Computed values

Compound	Space group	System	Method	Remark	Result
CdSc2Se4	Fd-3m	interstitial Se	r2SCAN+rVV10 with HSE06 band edges	-	0–0 transition energy for electron capture starting from charge state +1 1.15 eV; structural relaxation energy after a defect of charge +1 captures an electron 0.24 eV; avg. phonon energy (e⁻ capture at q = +1) 26 meV; lower bound to the Huang-Rhys S factor for electron capture at a centre in charge state +1 9.0; classical CC-diagram barrier to nonradiative electron trapping by a defect of charge +1 0.89 eV; free-to-bound emission peak (radiative electron capture, initial q = +1) 0.91 eV
Mg₂P₂Se₆	R3̄, #148	Sb_{Se}	r2SCAN+rVV10 with HSE06 band edges	-	0–0 transition energy for electron capture starting from charge state 0 1.54 eV; structural relaxation energy after a defect of charge 0 captures an electron 0.41 eV; avg. phonon energy (e⁻ capture at q = 0) 32 meV; lower bound to the Huang-Rhys S factor for electron capture at a centre in charge state 0 13.0; free-to-bound emission peak (radiative electron capture, initial q = 0) 1.13 eV
Sr6Y2Al4O15	C2	Sr on Y's site	r2SCAN with HSE06 band edges	further charges may be stable	0–0 transition energy for electron capture starting from charge state 0 4.40 eV; structural relaxation energy after a defect of charge 0 captures an electron 1.17 eV; avg. phonon energy (e⁻ capture at q = 0) 56 meV; lower bound to the Huang-Rhys S factor for electron capture at a centre in charge state 0 21.0; classical CC-diagram barrier to nonradiative electron trapping by a defect of charge 0 2.24 eV; free-to-bound emission peak (radiative electron capture, initial q = 0) 3.24 eV
Ba2ZnBi2	Ibam	V on Zn's site	r2SCAN+rVV10 with HSE06 band edges	-	zero-phonon line (ZPL) for hole capture at q = 0 0.28 eV; Franck-Condon shift dFC for capture of a hole by a center of charge 0 0.16 eV; average phonon energy for hole capture in charge state 0 11 meV; HR factor S, lower limit (h⁺ capture, charge state 0) 14.9; classical energy barrier for hole capture by multiphonon emission at charge 0 0.02 eV
C₇H₆N₄Zn	C2/c, #15	V_{H}, 8f site at (0.01, 0.24, 0.88)	r2SCAN+rVV10 with HSE06 band edges	-	0–0 transition energy for electron capture starting from charge state +1 4.03 eV; structural relaxation energy after a defect of charge +1 captures an electron 0.42 eV; avg. phonon energy (e⁻ capture at q = +1) 100 meV; lower bound to the Huang-Rhys S factor for electron capture at a centre in charge state +1 4.2; classical CC-diagram barrier to nonradiative electron trapping by a defect of charge +1 7.72 eV; free-to-bound emission peak (radiative electron capture, initial q = +1) 3.61 eV
SrCuTeF	P4/nmm, #129	F_{Te}	r2SCAN with HSE06 band edges	-	0–0 transition energy for electron capture starting from charge state +1 1.32 eV; structural relaxation energy after a defect of charge +1 captures an electron 0.78 eV; avg. phonon energy (e⁻ capture at q = +1) 5 meV; lower bound to the Huang-Rhys S factor for electron capture at a centre in charge state +1 166.0; classical CC-diagram barrier to nonradiative electron trapping by a defect of charge +1 0.09 eV; free-to-bound emission peak (radiative electron capture, initial q = +1) 0.54 eV
LaTa3O9	C2/m	Ta vacancy, site 4i at 0.42 0 0.26	r2SCAN with HSE06 band edges	further charges may be stable	zero-phonon line (ZPL) for hole capture at q = -2 2.15 eV; Franck-Condon shift dFC for capture of a hole by a center of charge -2 1.30 eV; classical energy barrier for hole capture by multiphonon emission at charge -2 0.14 eV
Cu3P4S3Br3	Pnma	S vacancy, site 4c at 0.44 0.25 0.38	r2SCAN with HSE06 band edges	-	zero-phonon line (ZPL) for hole capture at q = -1 1.97 eV; Franck-Condon shift dFC for capture of a hole by a center of charge -1 0.57 eV; average phonon energy for hole capture in charge state -1 31 meV; HR factor S, lower limit (h⁺ capture, charge state -1) 18.5; classical energy barrier for hole capture by multiphonon emission at charge -1 0.85 eV; luminescence band maximum for radiative capture of a hole by the defect with charge -1 1.39 eV
Mg5CdO6	C2/m	Mg vacancy, site 4h at 0 0.17 0.5	r2SCAN with HSE06 band edges	further charges may be stable	0–0 transition energy for electron capture starting from charge state -1 3.34 eV; structural relaxation energy after a defect of charge -1 captures an electron 1.03 eV; avg. phonon energy (e⁻ capture at q = -1) 61 meV; lower bound to the Huang-Rhys S factor for electron capture at a centre in charge state -1 16.8; classical CC-diagram barrier to nonradiative electron trapping by a defect of charge -1 1.30 eV; free-to-bound emission peak (radiative electron capture, initial q = -1) 2.31 eV
forsterite (Mg2SiO4)	Pnma	interstitial Mg	r2SCAN with HSE06 band edges	further charges may be stable	zero-phonon line (ZPL) for hole capture at q = +1 5.74 eV; average phonon energy for hole capture in charge state +1 68 meV; luminescence band maximum for radiative capture of a hole by the defect with charge +1 4.61 eV
hexagonal Y₂O₃	P3̄m1, #164	V_{Y}	r2SCAN with HSE06 band edges	further charges may be stable	0–0 transition energy for electron capture starting from charge state +1 4.25 eV; structural relaxation energy after a defect of charge +1 captures an electron 3.49 eV
TaI₂Cl₃	P1̄, #2	Clᵢ	r2SCAN+rVV10 with HSE06 band edges	-	zero-phonon line (ZPL) for hole capture at q = -1 1.62 eV; Franck-Condon shift dFC for capture of a hole by a center of charge -1 0.31 eV; average phonon energy for hole capture in charge state -1 23 meV; HR factor S, lower limit (h⁺ capture, charge state -1) 13.8; classical energy barrier for hole capture by multiphonon emission at charge -1 1.38 eV; luminescence band maximum for radiative capture of a hole by the defect with charge -1 1.31 eV
RbZnBe₃F₉	P6̄c2, #188	V_{F}, at fractional coordinates (0.08, 0.42, 0.12), position 12l	r2SCAN with HSE06 band edges	-	zero-phonon line (ZPL) for hole capture at q = 0 6.32 eV; Franck-Condon shift dFC for capture of a hole by a center of charge 0 2.96 eV; average phonon energy for hole capture in charge state 0 58 meV; HR factor S, lower limit (h⁺ capture, charge state 0) 51.4; classical energy barrier for hole capture by multiphonon emission at charge 0 0.95 eV; luminescence band maximum for radiative capture of a hole by the defect with charge 0 3.36 eV
Mg₂C₃	C2/m, #12	Si_{C}, 2a position with (x, y, z) = (0, 0, 0)	r2SCAN with HSE06 band edges	-	zero-phonon line (ZPL) for hole capture at q = -1 1.70 eV
anti-K2NiF4-type Ca₄Sb₂O	-	O_{Sb}	r2SCAN+rVV10 with HSE06 band edges	-	zero-phonon line (ZPL) for hole capture at q = 0 1.31 eV; Franck-Condon shift dFC for capture of a hole by a center of charge 0 0.95 eV
BaGe₂As₂	P4₂mc, #105	Sn_{As}	r2SCAN+rVV10 with HSE06 band edges	-	0–0 transition energy for electron capture starting from charge state 0 0.41 eV; structural relaxation energy after a defect of charge 0 captures an electron 0.12 eV; avg. phonon energy (e⁻ capture at q = 0) 17 meV; lower bound to the Huang-Rhys S factor for electron capture at a centre in charge state 0 7.5; classical CC-diagram barrier to nonradiative electron trapping by a defect of charge 0 0.17 eV; free-to-bound emission peak (radiative electron capture, initial q = 0) 0.29 eV